Calculated properties

Q: What does r²SCAN give for FePt$_2$Cu (P4/mmm, #123)?
A: The magnetic moment is 0.00 μB per formula unit.

Task: estimate the r²SCAN result for Os$_2$HfIn (Fm$\bar{3}$m, #225).
Answer: magnetic moment 0.00 μB per formula unit

Task: estimate the r²SCAN result for CaZnHf2N4 (Cmcm).
Answer: magnetic moment 0.00 μB per formula unit

Q: What does r²SCAN+D3 give for CaAlSiH (P$\bar{3}$m1, #164)?
A: The magnetic moment is 0.00 μB per formula unit.

Task: estimate the optB86b-vdW result for CuBr-IV.
Answer: magnetic moment 0.00 μB per formula unit

Task: estimate the PBEsol result for Ti$_3$Ag$_3$Au (Amm2, #38).
Answer: magnetic moment 0.43 μB per formula unit

Task: estimate the r²SCAN result for LiAgCl$_2$ (Pmn2$_1$, #31).
Answer: magnetic moment 0.00 μB per formula unit

Q: What does r²SCAN give for Ga3SiCN3 (P3m1)?
A: The magnetic moment is 0.00 μB per formula unit.